Computed values

We ran r2SCAN+U on vanadomalayaite (VCaSiO5) and found that its bulk modulus is 141 GPa.
We ran r2SCAN on FeNi5Si (space group P4/mmm) (remark: the magnetic order is undecided) and found that its largest atomic moment is 3.28 μB, its magnetisation is 0.72 T, its size of the spin polarisation at Fermi level is 35 % and its lead of parallel spins over the best other order is 2.1 meV per magnetic atom.
When AlP(110) (F-43m) on InGaN2(100) (Pmc21) [wurtzite (11-20)] is calculated with r2SCAN+rVV10 with HSE06 band edges, the valence offset (film less substrate) is 0.597 eV and the conduction offset (film less substrate) is 1.27 eV.
We ran r2SCAN+rVV10 on Tl4La3CeSe8 (space group R-3m) and found that its site moments (Ce) is 1.02 μB.
We ran r2SCAN on AlAg2Sr8 (space group Cm) and found that its electrons per atom (filled shells, Ag 4d) is 9.9, its band centre from the Fermi level (filled shells, Ag 4d) is -4.95 eV, its electrons per atom (filled shells, Al 3p) is 3.5 and its band centre from the Fermi level (filled shells, Al 3p) is -0.93 eV.
We ran r2SCAN with HSE06 band edges on a La dopant on a Ba site in Ba3AlB3O9 (space group R-3) (remark: further charges may be stable) and found that its unpaired electrons (charge +1) is 0.00 and its unpaired electrons (charge 0) is 1.
When Li2Na3IO6 (space group C2/m) is calculated with r2SCAN shifted to the HSE06 gap, the refractive index at long wavelengths is 1.67, the electronic permittivity is 2.78, the refractive index at 589 nm is 1.69, the birefringence at long wavelengths is 0.030, the birefringence at 589 nm is 0.032 and the Abbe number is 43.
We ran r2SCAN on Be2MgN2 (space group P-3m1) (at 600 K) and found that its lattice thermal conductivity is 18 W/(m K), its isotopically pure lattice thermal conductivity is 18 W/(m K), its lattice thermal conductivity in 100 nm grains is 15 W/(m K), its lattice thermal diffusivity is 3.8 mm²/s, its isochoric heat capacity is 4.66 MJ/(m³ K) and its heat capacity weighted anharmonic linewidth percent of frequency is 1.8.
When BP(111)B (F-43m) on InGaO3(0001) (P63/mmc), fit 2 is calculated with r2SCAN+rVV10 with HSE06 band edges, the valence offset (film less substrate) is 3.20 eV and the conduction offset (film less substrate) is 1.86 eV.
When the SbI3(0001) (R-3)/MoTe2(0001) (P63/mmc) interface is calculated with r2SCAN+rVV10, the work of separation is 0.255 J/m², the shortest distance across is 3.85 Å and the interface dipole is 0.0416 eV.
When Ni2YLa2 (space group Cmmm) is calculated with r2SCAN, the mean Bader charge (La) is 0.99 e, the mean Bader charge (Y) is 0.35 e and the mean Bader charge (Ni) is -1.17 e.
We ran PET-MAD-S 1.6 (machine-learned potential) on CaGeTe2 (space group P4/mmm) and found that its volume is 30.0 Å³ per atom.
We ran r2SCAN on Mg6PdAg5 (space group P2/m) and found that its nearest neighbours (Mg–Pd) is 2.77 Å and its nearest neighbours (Mg–Ag) is 2.81 Å.
We ran r2SCAN on Na3CaMg3AlF14 (space group R-3m) and found that its field gradient Vzz (Na) is -1.97 ×10²¹ V/m², its field gradient's asymmetry (Na) is 0.28, its quadrupole coupling size (Na) is 4.96 MHz, its highest NQR line (Na) is 2.51 MHz, its field gradient Vzz (Ca) is -5.16 ×10²¹ V/m² and its field gradient's asymmetry (Ca) is 0.00.
We ran r2SCAN on La3S5 (space group P63/mcm) and found that its plasma frequency is 2.93 eV, its rms Fermi velocity is 11.3 ×10⁵ m/s, its resistivity times mean free path is 64.1 ×10⁻¹⁶ Ω m², its lowest plasma frequency is 0.16 eV, its highest plasma frequency is 5.08 eV and its resistivity times mean free path along best axis is 21.4 ×10⁻¹⁶ Ω m².
When ScCaF5 (space group Immm) is calculated with r2SCAN, the volume is 15.9 Å³ per atom.
We ran r2SCAN+U+rVV10 on MnAg2Cs2Cl6 (space group C2/m) and found that its calculated band gap is 2.72 eV.
We ran r2SCAN on GaMn2Ti3 (space group P4/mmm) and found that its plasma frequency is 3.21 eV, its rms Fermi velocity is 3.62 ×10⁵ m/s, its resistivity times mean free path is 18.8 ×10⁻¹⁶ Ω m², its lowest plasma frequency is 1.82 eV, its highest plasma frequency is 3.72 eV and its resistivity times mean free path along best axis is 14.2 ×10⁻¹⁶ Ω m².
When NiCo2RhO6 (space group R3) is calculated with r2SCAN+U, the calculated whole band gap of the insulating spin is 2.63 eV.
We ran r2SCAN on SnCu2BaS4 (space group P3121) (at 300 K) and found that its frequency below which heat is carried in 100 nm grains (50%) is 39 cm-1 and its frequency below which heat is carried in 100 nm grains (90%) is 61 cm-1.
We ran r2SCAN on Pd3Sb (space group Pmmn) and found that its nearest neighbours (Pd–Sb) is 2.78 Å and its nearest neighbours (Pd–Pd) is 2.81 Å.
When SbPS (space group P4/nmm) is calculated with LDA (VWN), the density of states within about 0.2 eV of the Fermi level is 0.278 states/eV per atom.
When Re4ThSi2 (space group Pnnm) is calculated with r2SCAN, the interband ε2 (3 eV) is 27 and the interband ε2 (5 eV) is 13.
When Cd2LaCa (space group Fm-3m) is calculated with r2SCAN, the density of states within about 0.2 eV of the Fermi level is 0.646 states/eV per atom, the mean Fermi velocity is 5.140 10⁵ m/s, the Drude plasma energy (mean over directions) is 4.407 eV and the resistivity times mean free path, ρλ (mean over directions) is 13.98 10⁻¹⁶ Ω m².